r2SCAN run on BCoFe₃Y (No. 191) finished: Vzz at the B nucleus = -0.29 ×10²¹ V/m², EFG asymmetry parameter η at the B site = 0.00, abs(CQ) for B = 0.282 MHz, highest nuclear quadrupole resonance frequency of boron = 0.141 MHz
r²SCAN+rVV10 run on LiRb₂Sb₂Y (No. 72) finished: Vzz at the Rb nucleus = -1.39 ×10²¹ V/m², EFG asymmetry parameter η at the Rb site = 0.28, abs(CQ) for Rb = 4.49 MHz, highest nuclear quadrupole resonance frequency of rubidium = 2.28 MHz, Vzz at the Li nucleus = 0.064 ×10²¹ V/m², EFG asymmetry parameter η at the Li site = 0.62
r²SCAN+rVV10 run on CdZrCl6 (P-31m) finished: Vzz at the Cd nucleus = -3.84 ×10²¹ V/m², EFG asymmetry parameter η at the Cd site = 0.00, Vzz at the Zr nucleus = -1.16 ×10²¹ V/m², EFG asymmetry parameter η at the Zr site = 0.00, abs(CQ) for Zr = 4.93 MHz, highest nuclear quadrupole resonance frequency of zirconium = 1.48 MHz
r²SCAN+U run on SrMgVF6 (P-31c) finished: Vzz at the Sr nucleus = -2.60 ×10²¹ V/m², EFG asymmetry parameter η at the Sr site = 0.00, abs(CQ) for Sr = 19.2 MHz, highest nuclear quadrupole resonance frequency of strontium = 3.20 MHz, Vzz at the Mg nucleus = 0.30 ×10²¹ V/m², EFG asymmetry parameter η at the Mg site = 0.00
r2SCAN run on Ag3GaAl2 (P21/m) finished: Vzz at the Ga nucleus = 3.55 ×10²¹ V/m², EFG asymmetry parameter η at the Ga site = 0.80, abs(CQ) for Ga = 14.7 MHz, highest nuclear quadrupole resonance frequency of gallium = 8.08 MHz
r2SCAN run on Y₃Zn₂Zr (No. 123) finished: Vzz at the Zr nucleus = 2.39 ×10²¹ V/m², EFG asymmetry parameter η at the Zr site = 0.00, abs(CQ) for Zr = 10.2 MHz, highest nuclear quadrupole resonance frequency of zirconium = 3.05 MHz, Vzz at the Zn nucleus = -0.94 ×10²¹ V/m², EFG asymmetry parameter η at the Zn site = 0.00
r2SCAN run on CuPd₆Ta (No. 123) finished: Vzz at the Ta nucleus = -7.88 ×10²¹ V/m², EFG asymmetry parameter η at the Ta site = 0.00, abs(CQ) for Ta = 604 MHz, highest nuclear quadrupole resonance frequency of tantalum = 129 MHz, Vzz at the Cu nucleus = 0.70 ×10²¹ V/m², EFG asymmetry parameter η at the Cu site = 0.00
r2SCAN run on orthorhombic O₃SrTc finished: Vzz at the Sr nucleus = -3.22 ×10²¹ V/m², EFG asymmetry parameter η at the Sr site = 0.67, abs(CQ) for Sr = 23.7 MHz, highest nuclear quadrupole resonance frequency of strontium = 3.80 MHz, Vzz at the Tc nucleus = 0.34 ×10²¹ V/m², EFG asymmetry parameter η at the Tc site = 0.44
r²SCAN+U run on MnUF₆·3H₂O (No. 15) finished: Vzz at the Mn nucleus = 2.15 ×10²¹ V/m², EFG asymmetry parameter η at the Mn site = 0.23, abs(CQ) for Mn = 17.2 MHz, highest nuclear quadrupole resonance frequency of manganese = 5.10 MHz
r²SCAN+rVV10 run on Ba₄S₆U (No. 167) finished: Vzz at the S nucleus = 1.42 ×10²¹ V/m², EFG asymmetry parameter η at the S site = 0.85, abs(CQ) for S = 2.39 MHz, highest nuclear quadrupole resonance frequency of sulfur = 1.33 MHz
r2SCAN run on Ca3TcO6 (R-3) finished: Vzz at the Ca nucleus = -2.45 ×10²¹ V/m², EFG asymmetry parameter η at the Ca site = 0.33, abs(CQ) for Ca = 2.41 MHz, highest nuclear quadrupole resonance frequency of calcium = 0.512 MHz
r²SCAN+U run on B₂CaMoO₆ (No. 15) finished: Vzz at the Ca nucleus = 1.69 ×10²¹ V/m², EFG asymmetry parameter η at the Ca site = 0.11, abs(CQ) for Ca = 1.66 MHz, highest nuclear quadrupole resonance frequency of calcium = 0.356 MHz, Vzz at the Mo nucleus = -13.7 ×10²¹ V/m², EFG asymmetry parameter η at the Mo site = 0.91